- (HF)3(NF3) (R3): the Bethe-Salpeter equation for an X-ray absorption spectrum (on r²SCAN's bands) BSE absorption cross-section at the first N K-edge peak 25.627 Mb